With r2SCANh, we obtain for ordered In₀.₅Al₀.₅P (space group Pmn2₁, orthorhombic) a conventional cell volume (8 atoms) of 182.7 Å³ and a volume per atom of 22.84 Å³. With PBE, we obtain for LaO₄V (space group P2₁/c, monoclinic) a volume of the unit cell of 341.8 Å³ and a number of atoms in the cell of 24. Calculations on Co₄GeSi₃ (space group Im3̄m, cubic) with PBEsol yield a unit cell volume of 173.2 Å³ and a number of formula units Z of 2. Calculations on Al₂C₃Ta₃Ti₂ (space group R3̄m, rhombohedral) with r2SCAN yield a cell volume (hexagonal axes) of 405.0 Å³, a number of formula units Z of 3 and a volume per atom of 13.50 Å³. With r2SCAN+rVV10, we obtain for FLa₆P₅ (space group C2/m, monoclinic) a volume of the unit cell (24 atoms) of 629.8 Å³. With PET-OMat-S (machine-learned potential), we obtain for IrNi₂PtTi₂Tl₂ (space group P4̄m2, tetragonal) a cell volume of 128.8 Å³, a number of formula units Z of 1 and a volume per atom of 16.09 Å³. With HSE12s, we obtain for CrS₂Sb (space group C2/m, monoclinic) a volume of the conventional unit cell (8 atoms) of 167.4 Å³ and a volume per atom of 20.92 Å³. With r2SCAN, we obtain for Ag₃La₃Sb₄ (space group I4̄3d, cubic) a cell volume of 1072 Å³ and a number of atoms in the cell of 40. Calculations on L10 FeNi with PBEsol yield a unit cell volume of 21.50 Å³, a number of formula units Z of 1 and a volume per atom of 10.75 Å³. With r2SCAN, we obtain for Hf₃P₈Si₃ (space group Imm2, orthorhombic) a conventional cell volume (Z = 2) of 557.3 Å³. With r2SCAN+rVV10, we obtain for Bi₂Y₆Zn (space group P6̄2m, hexagonal) a volume of the unit cell (9 atoms) of 257.2 Å³ and a volume per atom of 28.58 Å³. Calculations on Pd3Al4Ge (space group R3m) with r2SCAN yield a conventional cell volume (hexagonal axes) of 393.6 Å³ and a number of atoms in the cell of 24. With PBE, we obtain for InN₆Sc₅ (space group P2/m, monoclinic) a unit cell volume (Z = 1) of 141.5 Å³ and a volume per atom of 11.79 Å³. With r2SCAN+rVV10, we obtain for AuH4CoO4 (space group P-1) a unit cell volume of 94.83 Å³, a number of atoms in the cell of 10 and a volume per atom of 9.483 Å³. Calculations on Sc3Cu2AgSe6 (space group P-31m) with r2SCAN yield a volume of the unit cell (12 atoms) of 242.2 Å³. Calculations on CdNb₂Ti (space group P4₂/mmc, tetragonal) with PBEsol yield a conventional cell volume of 141.2 Å³, a number of formula units Z of 2 and a volume per atom of 17.65 Å³. Calculations on AgCuCl2 (space group P3m1) with RPBE yield a unit cell volume of 103.1 Å³ and a number of formula units Z of 1. With WC, we obtain for cubic O₂Zr a unit-cell volume (Z = 4) of 131.0 Å³ and a volume per atom of 10.91 Å³. With PBEsol, we obtain for BiGe₂SbTa₂ (space group P4mm, tetragonal) a volume of the conventional unit cell of 115.9 Å³ and a number of atoms in the cell of 6. With r2SCAN, we obtain for Na2Mg(SO4)2 (space group P-3) a unit cell volume of 170.4 Å³ and a number of atoms in the cell of 13. With r2SCAN, we obtain for Ca2Cu2Sn (space group C2/c) a volume of the conventional unit cell of 437.4 Å³, a number of atoms in the cell of 20 and a volume per atom of 21.87 Å³. Calculations on murdochite-type MnNi₆O₈ with r2SCAN+U yield a volume of the unit cell (Z = 4) of 578.4 Å³ and a volume per atom of 9.640 Å³. Calculations on AgCoScZn (space group Imm2, orthorhombic) with HSE12s yield a unit cell volume of 133.8 Å³, a number of atoms in the cell of 8 and a volume per atom of 16.72 Å³. Calculations on InNaTe₂ (space group I4/mcm, tetragonal) with r2SCAN yield a cell volume V of 509.3 Å³ and a number of formula units Z of 4.